cubic Pd7Te (space group Fm-3m, cubic) by r²SCAN -> cell volume (32 atoms) 501.4 Å³
monoclinic PbThLi2Se4 (space group P2/m, monoclinic) by PET-MAD-S 1.6 (machine-learned potential) -> cell volume 201.8 Å³, number of formula units Z 1
tetragonal Ni2BaSi2N (space group I4/mmm, tetragonal) by WC -> cell volume 184.3 Å³, number of formula units Z 2
rhombohedral AgKO (space group R3m, rhombohedral) by MACE-MPA-0 (machine-learned potential) -> cell volume (hexagonal axes, Z = 12) 745.8 Å³
TaON (space group Pca21) by HSE06 -> cell volume 124.0 Å³, number of formula units Z 4
hexagonal ZnS by PBE -> cell volume (Z = 2) 80.58 Å³
monoclinic AlIn3N3As (space group Pm, monoclinic) by HISS+SOC -> cell volume 138.9 Å³, number of atoms in the cell 8, volume per atom 17.36 Å³
CdHgZn2Se4 (space group P-42m) by PET-OMAD-S (machine-learned potential) -> cell volume 201.9 Å³, number of atoms in the cell 8, volume per atom 25.24 Å³
rhombohedral NiCl3 (space group R-3c, rhombohedral) by r²SCAN -> cell volume (hexagonal axes) 466.0 Å³, number of formula units Z 6, volume per atom 19.42 Å³
trigonal Sn8CdMgSe10 (space group P3m1, trigonal) by PBEsol -> cell volume (20 atoms) 627.7 Å³
trigonal AlGaY3Si4 (space group P3m1, trigonal) by PBEsol -> cell volume (9 atoms) 171.7 Å³
orthorhombic BeLi2Cl4 (space group Pnma, orthorhombic) by r²SCAN -> cell volume (Z = 4) 527.2 Å³, volume per atom 18.83 Å³
LaNi2In (space group Pmma) by MACE-MPA-0 (machine-learned potential) -> cell volume 156.9 Å³, number of formula units Z 2, volume per atom 19.62 Å³
triclinic Ti4O7 (space group P1, triclinic) by r²SCAN+U -> cell volume 236.5 Å³, number of formula units Z 2, volume per atom 10.75 Å³
orthorhombic InAsSe3 (space group Cmc21, orthorhombic) by rev-vdW-DF2 -> cell volume (20 atoms) 497.6 Å³
rhombohedral Ca3Ba3AsP5 (space group R3, rhombohedral) by PBEsol -> cell volume (hexagonal axes, Z = 3) 1022 Å³
monoclinic Ni3S (space group C2/m, monoclinic) by r²SCAN -> cell volume 187.4 Å³, number of atoms in the cell 16, volume per atom 11.71 Å³
tetragonal ordered In0.4Ga0.6Sb (space group I-4m2, tetragonal) by HSE06 -> cell volume (20 atoms) 626.5 Å³
orthorhombic RuV4Nb (space group Amm2, orthorhombic) by PBEsol -> cell volume (Z = 2) 164.9 Å³
rhombohedral Ti4NbN5 (space group R-3m, rhombohedral) by GFN1-xTB (tight binding) -> cell volume (hexagonal axes, 30 atoms) 256.7 Å³, volume per atom 8.558 Å³
TlGaS2 (space group I4/mcm) by r²SCAN+rVV10 -> cell volume 374.1 Å³, number of atoms in the cell 16
monoclinic MoSr2Li3O6 (space group C2/m, monoclinic) by r²SCAN+U -> cell volume 301.9 Å³, number of formula units Z 2
tetragonal MoHgBa2O6 (space group I4/m, tetragonal) by PBEsol -> cell volume 294.5 Å³, number of atoms in the cell 20, volume per atom 14.72 Å³
tetragonal SnIn2ZnAs4 (space group I-42m, tetragonal) by r²SCAN -> cell volume (16 atoms) 427.9 Å³